DFT results

1. Co2RuAl2 [C2/m]: SevenNet-0 (machine-learned potential) atomic volume 13.1 A^3/atom
2. CaMgAg2Ga2 [P-3m1]: r2SCAN imaginary part of the interband dielectric function at 3 eV 12, imaginary part of the interband dielectric function at 5 eV 4.7
3. BaGeMoO5 [C2/c]: r²SCAN+U shifted to the HSE06 gap optical absorption edge at 10 μm⁻¹ (direct transitions only) 1.23 eV, limiting efficiency of a 0.5-micrometre-thick solar cell based on the direct absorption spectrum 30.0 %
4. non-crystalline silicon phosphorus yttrium oxide (P/(Si+P+Y) = 0.26, Y/(Si+P+Y) = 0.06): r²SCAN+rVV10 (remark: a learned potential made the glass) mass density ρm 2.473 g/cc, Young's modulus E 60.226 GPa, ⟨CN_cation⟩ 4.143, average bond distance 1.652 angstrom, formation energy -2.819 eV per atom
5. TiMnP [Pnma]: r2SCAN bulk elastic modulus 165 GPa
6. YAgTeSe [P2_1]: r²SCAN+rVV10 shifted to the HSE06 gap n(589 nm) at 14° from c 3.47, principal refractive index at 589 nm (13° from a) 3.49, RI at 589 nm (along b) 3.49
7. I4/mmm NbGa3(101) on P63mc ZnS(10-10) [4H polytype]: r²SCAN+rVV10 (remark: this method failed a lab check: work of separation) interface separation energy 1.24 J m⁻²
8. Sr2Zn4In3Al [P-4m2]: r2SCAN per-atom electron population of the occupied Zn(3d) states 10, mean energy of the filled zinc 3d states measured from the Fermi level -7.46 eV, per-atom electron population of the occupied In(5s) states 1.5, mean energy of the filled indium 5s states measured from the Fermi level -5.68 eV, per-atom electron population of the occupied In(5p) states 3.2, mean energy of the filled indium 5p states measured from the Fermi level -2.27 eV